formula	symmetry	case	theory	remark	result
rhombohedral ScBN2	#160	-	PET-OMAD-S (machine-learned potential)	-	lowest optical phonon at the zone centre (negative if imaginary) -177.1 cm⁻¹
orthorhombic Li2NiH5	#63	-	r²SCAN shifted to the HSE06 gap	-	onset of direct absorption at 10 per μm 1.50 eV; efficiency of an ideal solar cell 0.5 μm thick by direct absorption 28.5 %
L12 VRh3	-	-	RPA@r²SCAN	-	energy of formation -0.41 eV/atom
tetragonal Ti2Co (110)	#139	film thickness 10.4 Å	BEEF-vdW	doubtful	work function 4.11 eV
monoclinic IrGe2 (010)	#12	half a plane of IrGe2 termination above IrGe2	r²SCAN	-	outer atoms move out from slab middle (Ir) -0.58 Å
monoclinic RbKSe5	#8	-	r²SCAN+rVV10	-	electron density of states mass 1.5 m_e; effective density of conduction states at 300 K 4.4e+19 per cm³; distance to the next conduction band 0.54 eV; hole mass 0.49 m_e; hole density of states mass 0.59 m_e; effective density of valence states at 300 K 1.1e+19 per cm³
AgCu3Al4O8	R-3m	N on O's site	the study of a defect (r²SCAN, against HSE06's band edges, with one trapped carrier's self-interaction removed)	-	defect's formation energy in mid-gap, under the growth that favours it 3.85 eV
TmInSnCl6	P312	-	r²SCAN+rVV10	4f levels left out	theoretical band gap 3.53 eV
tetragonal CaCu12	#139	-	r²SCAN	-	energy of formation -0.03 eV/atom
orthorhombic tin(IV) selenide	#72	-	r²SCAN+rVV10	-	hole mass (along a) 0.75 m_e; hole mass (along b) 1.1 m_e; hole mass (along c) 1.6 m_e
Sr2IrNbO6	Fm-3m	-	r²SCAN	-	field gradient Vzz (Sr) 0.00 ×10²¹ V/m²; field gradient Vzz (Ir) 0.00 ×10²¹ V/m²; field gradient Vzz (Nb) 0.00 ×10²¹ V/m²; field gradient Vzz (O) 7.10 ×10²¹ V/m²; field gradient's asymmetry (O) 0.00; quadrupole coupling size (O) 4.40 MHz
EuZn2Si2	I4/mmm	-	r²SCAN	-	nearest neighbours (Si–Si) 2.36 Å; nearest neighbours (Zn–Si) 2.51 Å; nearest neighbours (Eu–Si) 3.22 Å
cubic silver tetracyanoborate	#215	-	r²SCAN	-	volume 18.9 Å³/atom
cubic HfO2(110) with a cubic CdS(110) overlayer	-	-	r²SCAN+rVV10 with HSE06 band edges	-	valence offset (film less substrate) 1.20 eV; conduction offset (film less substrate) -2.12 eV
rhombohedral Y2ZrFe9	#166	-	r²SCAN with spin–orbit coupling	-	spin magnetisation 1.21 T
monoclinic SrCrSeO6	#5	-	r²SCAN and HSE06	-	strongest infrared line 432 cm-1; strongest infrared line's intensity 1270 km/mol; total infrared intensity 6581 km/mol; highest polar longitudinal frequency 769 cm-1